- hexagonal Cu<sub>3</sub>MgCa<sub>2</sub>As<sub>3</sub> (P6<sub>3</sub>/mmc): r2SCAN+rVV10 V/N 18.4 Å³ per atom
- PtSbF8 (P-1): DFT-r2SCAN V/N 14.8 Å³ per atom